{"formula": "AlPt9Y2", "sg": "No. 65", "xc": "r2SCAN", "DOS at the Fermi level (SOC included) [per eV per atom]": 0.52, "cohesive energy with SOC [eV per atom]": 5.72}
{"formula": "Sc2Ba2O5", "sg": "No. 55", "xc": "HSE06", "calculated band gap [eV]": 4.17}